First-principles data

| Formula | Symmetry | Functional | Calculated VBM–CBM gap [eV] |
|---|---|---|---|
| glaserite-type K3NaMo2O8 | P-3m1 | evGW0@r2SCAN | 7.5 |